titanium(II) selenide (TiSe) in P6̄m2 by r²SCAN → S(298.15 K) 53.32 J/(mol K)
IrSnBi in F-43m by r²SCAN → ΔE_hull 131 meV atom⁻¹, atomization energy per atom 4.28 eV/atom, N(E_F) 0.58 per eV per atom, bare linear specific-heat coefficient γ_b 4.11 mJ/(mol K²), mass density 12.35 g cm⁻³, formation enthalpy with spin-orbit coupling -0.002 eV/atom
BaRu₂Ge₂ in I4/mmm by r²SCAN → ΔE_hull 26 meV atom⁻¹, atomization energy per atom 4.99 eV/atom, N(E_F) 0.37 per eV per atom, bare linear specific-heat coefficient γ_b 4.30 mJ/(mol K²), mass density 7.56 g cm⁻³
LiBrO₄·3H₂O in P6₃mc by r2SCAN+rVV10 → S_vib at 50 K 21 J/(mol K), S_vib at 100 K 66 J/(mol K), S_vib at 200 K 159 J/(mol K), S_vib at 298 K 237 J/(mol K), S_vib at 600 K 414 J/(mol K), S_vib at 1000 K 566 J/(mol K)
Pt₃Ir₂Co in Cmmm by PBEsol+DMFT → γ 37.506 mJ/(mol K²)
Ti3Co20B6 in Fm-3m by r²SCAN → volume V at T = 300 K 9.98 Å^3/atom, crystal density (300 K) 7.96 g cm⁻³, bulk modulus K_0 in the static approximation 229 GPa, volumetric elastic modulus at 0 K 224 GPa, volumetric elastic modulus at 300 K 220 GPa, Cp at 300 K 635 J/(mol K)
ScMgZrIn in Pmmm by r²SCAN → ΔE_hull 19 meV atom⁻¹, atomization energy per atom 3.76 eV/atom, N(E_F) 0.47 per eV per atom, bare linear specific-heat coefficient γ_b 4.40 mJ/(mol K²), mass density 5.14 g cm⁻³
La₂IrPdP₂O₂ in P4̄m2 by r²SCAN → ΔE_hull 46 meV atom⁻¹, atomization energy per atom 6.05 eV/atom, N(E_F) 0.44 per eV per atom, bare linear specific-heat coefficient γ_b 8.40 mJ/(mol K²), mass density 7.82 g cm⁻³, formation enthalpy with spin-orbit coupling -2.109 eV/atom